Simulation summary

## Cu₄Si (I4/m)
r2SCAN meta-GGA results
density: 8.13 g/cm³
energy above competing phases: 32 meV/atom
cohesive energy: 4.10 eV/atom
states at Fermi level: 0.24 per eV per atom
expt.: Cu4Si (phase not stated): density 7.53 g/cm³

## KPtH2Cl8 (P-1)
r2SCAN+rVV10 results
distance to the next valence band of its spin: 0.00 eV

## Ba₆SeS₅ (C2/m)
r2SCAN+rVV10 results
elastic constant (C44): 35.1 GPa
elastic constant (C55): 35.1 GPa
elastic constant (C66): 26.6 GPa
elastic constant (C15): -12.1 GPa
elastic constant (C25): 12.0 GPa
elastic constant (C35): 0.0 GPa

## NbMnNiIr (Pmmm), 193Ir Mössbauer resonance
r2SCAN meta-GGA results
isomer shift against Ir metal (Ir): 1.41 mm/s

## Be2H3BO5 (P1), sheet, 1 layer
r2SCAN+D3(BJ) results
cleavage energy: 2.07 J/m2

## K₂MnV₄O₁₂ (P2₁/c)
r2SCAN+U results
energy above hull: 0.0 meV/atom
density: 2.87 g/cm³
expt.: density 2.85 g/cm³ (ronneburgite, single crystal, calculated from X-ray cell)

## La₃CuGeS₇ (P6₃), Fe at the Cu position (Fe_Cu)
r2SCAN with HSE06 band edges results
zero phonon line (hole capture at charge 0): 1.69 eV
relaxation energy (hole capture at charge 0): 0.41 eV
mean phonon energy (hole capture at charge 0): 20 meV
lower bound on the Huang Rhys factor (hole capture at charge 0): 20.3
classical barrier to nonradiative capture (hole capture at charge 0): 1.00 eV
emission peak if radiative (hole capture at charge 0): 1.28 eV

## Sc₄Ir₃Pt (R-3m)
r2SCAN meta-GGA results
unscreened plasma energy of free electrons: 5.37 eV
lowest plasmon: 12.37 eV
plasmonic quality −ε1/ε2 at 633 nm: 0.71
sunlight absorbed by an opaque piece: 38 %
daylight through a 10 nm film: 47 %
width of hyperbolic range: 0.00 eV

## ZrPdGe (P6₃mc)
PET-MAD-S 1.6 (machine-learned potential) results
volume: 17.7 Å³/atom

## BaCuScTe2Se (Cmcm), Cr on Sc's site, in the growth that favours it most
r2SCAN+rVV10 with HSE06 band edges results
formation energy with Fermi level in mid gap: 0.65 eV

## Hf₂NbSnS₈ (P2/m), uniaxial [001] strain of -2%
DFT-LDA results
density of states within about 0.4 eV of the Fermi level: 0.276 states/eV per atom

## tungsten sulfoselenide (P-6m2)
r2SCAN+rVV10 results
electron mass (in the ab plane): 0.29 m_e

## MgIrSi₂ (Cmcm)
r2SCAN meta-GGA results
nearest neighbours (Ir–Si): 2.47 Å
nearest neighbours (Mg–Ir): 2.56 Å

## barium trisulfide (P-42₁m)
r2SCAN+rVV10 results
energy above hull: 0.0 meV/atom
cohesive energy: 4.19 eV/atom
density: 3.95 g/cm³
expt.: density 3.94 g/cm³ (single crystal, X-ray density, X-ray diffraction)

## stannite CCdTS, Bi at the Cd position (Bi_Cd), 1 of 4 replaced
PBEsol+D3(BJ) results
calculated gap between filled and empty levels: 0.000 eV

## SrAl₂Te₄ (100) surface (I422), 12.3 Å thick film
HSE06 hybrid DFT results
calculated smallest direct gap: 2.608 eV

## CsNi₂F₆ (Fd-3m)
r2SCAN+U results
field gradient Vzz (Ni): -0.19 ×10²¹ V/m²
field gradient's asymmetry (Ni): 0.02
quadrupole coupling size (Ni): 0.748 MHz
highest NQR line (Ni): 0.374 MHz
field gradient Vzz (F): 15.1 ×10²¹ V/m²

## I4/mmm In(110) on P-31m CdAs2O6(10-12)
r2SCAN+rVV10 results
remark: this method failed a lab check: work of separation
work of separation: 1.43 J/m²

## YPtSi (Pnma)
r2SCAN meta-GGA results
electrons per atom (filled shells, Y 4d): 2.1
band centre from the Fermi level (filled shells, Y 4d): -2.93 eV
electrons per atom (filled shells, Pt 5d): 8.9
band centre from the Fermi level (filled shells, Pt 5d): -3.98 eV
electrons per atom (filled shells, Si 3p): 3.0
band centre from the Fermi level (filled shells, Si 3p): -3.34 eV

## BaSr₂AlO₄F (I4/mcm), K at the Ba position (K_Ba)
r2SCAN with HSE06 band edges results
remark: further charges may be stable
emission width at 300 K (electron capture at charge 0): 0.69 eV

## Mn₄Pd₄Ge (I4/mmm)
r2SCAN meta-GGA results
remark: not the ground state
lowest optical phonon at the zone centre (negative if imaginary): 82.22 cm⁻¹

## Ga₃AlP₄ (P-43m)
r2SCAN + SOC results
undoped Seebeck coefficient (900 K): -75 μV/K

## Zn₈SeTe₇ (P3m1), (10-10) plane strained biaxially by -2%
r2SCAN meta-GGA results
energy relative to the unstrained cell: 6.992 meV/atom
mean in-plane stress, positive in tension: -2.047 GPa

## ScRu₂Al (P4/mmm)
r2SCAN meta-GGA results
volume: 14.7 Å³/atom

## MgRh₃In₂ (P4/mmm)
r2SCAN meta-GGA results
reflectance (450 nm): 50 %
reflectance (550 nm): 53 %
reflectance (633 nm): 54 %
reflectance (650 nm): 54 %

## Li3Pa3VSe8 (R-3m)
r2SCAN meta-GGA results
states at the Fermi level: 0.49 per eV per atom

## CrGeON (Pmc2₁)
r2SCAN meta-GGA results
Neel temperature: 881 K
mean field temperature: 2390 K
Curie Weiss temperature: -3050 K
magnon bandwidth: 268 meV
fastest magnon speed: 86 km/s

## LaPd₄As₂ (P4₂/mnm)
r2SCAN meta-GGA results
quadrupole coupling size (As): 108 MHz
highest NQR line (As): 58.0 MHz

## Sn(PF₆)F (P1), F interstitial (Fᵢ), in the growth limit that most favours this defect
r2SCAN+rVV10 with HSE06 band edges results
formation energy with Fermi level in mid gap: 1.48 eV

## Mg₉AgIn₂ (P4/mmm)
r2SCAN meta-GGA results
electrons per atom (filled shells, Ag 4d): 9.9
band centre from the Fermi level (filled shells, Ag 4d): -5.21 eV
electrons per atom (filled shells, In 5s): 1.7
band centre from the Fermi level (filled shells, In 5s): -5.62 eV
electrons per atom (filled shells, In 5p): 3.6
band centre from the Fermi level (filled shells, In 5p): -2.51 eV

## C₇H₃NO₄Pb (P2₁/c)
r2SCAN+rVV10 results
bulk modulus: 25 GPa

## MnB2O4 (C2/c)
r2SCAN+U results
shear modulus: 59.7 GPa
Young's modulus: 159 GPa
Poisson ratio: 0.33
density: 3.95 g/cm³
hydrostatic bulk modulus: 144 GPa
universal anisotropy index: 5.4